At the r2SCAN+rVV10 level, Y₄BiSe₃ in Cmmm, No. 65 shows a cell volume V (16 atoms) of 407.8 Å³.
At the BEEF-vdW level, EuB₆ in Pm3̄m, No. 221 shows a cell volume V of 72.31 Å³ and a number of formula units Z of 1.
According to MACE-MPA-0 (machine-learned potential), Fe₃NiAs₂ in Pmn2₁, No. 31 has a cell volume V (Z = 2) of 152.3 Å³.
At the r2SCAN level, Hg₄SeS₃ in P4̄3m, No. 215 shows a cell volume V of 216.2 Å³, a number of formula units Z of 1 and a volume per atom of 27.03 Å³.
According to SevenNet-l3i5 (machine-learned potential), WIr₄ in I4/m, No. 87 has a cell volume V of 147.9 Å³ and a number of atoms in the cell of 10.
At the r2SCAN level, Li2CoN in P4/mmm shows a cell volume V (Z = 1) of 57.72 Å³.
According to r2SCAN, TaZrWMo in F4̄3m, No. 216 has a cell volume V of 281.8 Å³ and a number of atoms in the cell of 16.
According to PBEsol, SnGe₃ in P4̄m2, No. 115 has a cell volume V of 102.6 Å³ and a number of formula units Z of 1.